Calculated properties

compound  space group  system  theory  chemical isomer shift of Ir relative to iridium metal [mm/s]
Zr-Mo-Ir compound Zr2Mo3Ir  P6_3/mmc  193Ir Mössbauer spectrum  r²SCAN  1.49
Y4IrIn3  P4/mmm  193Ir Mössbauer spectrum  r²SCAN  1.64